Simulation summary

r2SCAN run on fluorite-type CoSi2, single gallium impurity atom finished: solution energy of Ga = 0.51 eV, heat of solution of gallium at its solubility limit = 0.51 eV, ΔV_rel(Ga) = 3.3 Å3, ΔH_sol(saturation) − ΔH_sol(elemental reference) = 0.00 eV